Simulation summary

NbSn (P6_3/mmc, hexagonal) was studied in r²SCAN, where its volume of the unit cell (4 atoms) equals 92.40 Å³.
Within WC, PbSnSeTe (R3m, rhombohedral) is found to have a cell volume V (hexagonal axes) of 364.8 Å³ and a number of formula units Z of 3.
Within HSE06, NaAlS2 (R3m, rhombohedral) is found to have a cell volume (hexagonal axes, 12 atoms) of 234.0 Å³.
Within SCAN, Sr2AlNbO6 (I4/m, tetragonal) (remark: doubtful) is found to have a cell volume V (Z = 2) of 235.2 Å³.
Within HSE06, VMoB2 (Pmc2_1, orthorhombic) is found to have a unit cell volume of 76.19 Å³, a number of formula units Z of 2 and a volume per atom of 9.524 Å³.
zincblende ZnS was studied in PBE, where its cell volume (8 atoms) equals 160.5 Å³.
CaCrF4 (I4/mcm, tetragonal) was studied in r²SCAN+U, where its conventional cell volume (Z = 4) equals 311.3 Å³.
TlPbCuSiO4 (P2_1, monoclinic) was studied in r²SCAN+U, where its unit cell volume equals 528.6 Å³, its number of atoms in the cell equals 32 and its volume per atom equals 16.52 Å³.
Within r²SCAN, Ni7Pt2 (C2/m, monoclinic) is found to have a unit cell volume (18 atoms) of 212.6 Å³.
CoSn4 (Ccce) was studied in r²SCAN, where its conventional cell volume (Z = 4) equals 445.0 Å³ and its volume per atom equals 22.25 Å³.
Within MACE-MPA-0 (machine-learned potential), β-MnSe (remark: not the ground state) is found to have a unit cell volume of 214.5 Å³ and a number of formula units Z of 4.
PbSn7O16 (Fmmm, orthorhombic) was studied in r²SCAN+rVV10, where its unit cell volume (Z = 4) equals 1174 Å³ and its volume per atom equals 12.23 Å³.
Within PBEsol, LiSrP (P4/nmm, tetragonal) is found to have a cell volume V of 126.9 Å³ and a number of formula units Z of 2.
Within r²SCAN, L21 TiNi2Sn is found to have a cell volume V of 223.3 Å³, a number of formula units Z of 4 and a volume per atom of 13.96 Å³.
Within PBE, CaTiF6 (Fm-3m, cubic) is found to have a unit cell volume (32 atoms) of 576.6 Å³ and a volume per atom of 18.02 Å³.
Cu4AlGa3Se2Te6 (P1) was studied in r²SCAN, where its cell volume V equals 416.1 Å³ and its number of formula units Z equals 1.
MgZn3S3Se (P3m1) was studied in r²SCAN, where its unit cell volume equals 169.0 Å³, its number of formula units Z equals 1 and its volume per atom equals 21.12 Å³.
ZrPtCu4 (F-43m, cubic) was studied in r²SCAN+rVV10, where its volume of the conventional unit cell equals 318.2 Å³ and its number of formula units Z equals 4.
In4Sn (C2/m, monoclinic) was studied in HSE12, where its volume of the conventional unit cell equals 266.8 Å³, its number of atoms in the cell equals 10 and its volume per atom equals 26.68 Å³.
Fe2Co3PtNi6 (Pm, monoclinic) was studied in PBEsol, where its volume of the conventional unit cell (Z = 1) equals 131.5 Å³.
Cd4HgTe5 (R3m, rhombohedral) was studied in PET-MAD-S 1.6 (machine-learned potential), where its unit cell volume (hexagonal axes) equals 1058 Å³ and its number of atoms in the cell equals 30.
Within r²SCAN, Ba2Cu2TeSeF2 (P4mm, tetragonal) is found to have a unit cell volume (8 atoms) of 174.0 Å³.
RbV3O6 (P2_1/m, monoclinic) was studied in r²SCAN+U, where its unit-cell volume equals 301.2 Å³ and its number of formula units Z equals 2.
Cu2In2SSe3 (C2, monoclinic) was studied in PET-MAD-S 1.6 (machine-learned potential), where its unit cell volume equals 378.9 Å³ and its number of formula units Z equals 2.
PbZnTe2 (I4/mcm, tetragonal) was studied in PBE, where its unit cell volume (Z = 4) equals 470.0 Å³.
Hg3SeTe2 (C2, monoclinic) was studied in HSE06, where its unit cell volume (Z = 2) equals 389.2 Å³.
Within r²SCAN, MnHf2TaN5 (C2/m) is found to have a volume of the unit cell (Z = 8) of 789.8 Å³ and a volume per atom of 10.97 Å³.
Within MACE-MPA-0 (machine-learned potential), LaTiPt2Al (I-4m2, tetragonal) is found to have a conventional cell volume of 202.6 Å³ and a number of atoms in the cell of 10.
Within r²SCAN, Hf3CdB4Bi (P3m1) is found to have a unit-cell volume (Z = 1) of 132.1 Å³.
M'-LuTaO4 (P2/c, monoclinic) was studied in PBEsol, where its unit-cell volume (12 atoms) equals 141.6 Å³.
MgZnO2 (Pmc2_1, orthorhombic) was studied in PET-OMat-S (machine-learned potential), where its unit-cell volume (8 atoms) equals 98.45 Å³.
HfTiS4 (P2/m, monoclinic) was studied in PET-OMat-S+D3(BJ) (machine-learned potential), where its cell volume (6 atoms) equals 119.3 Å³.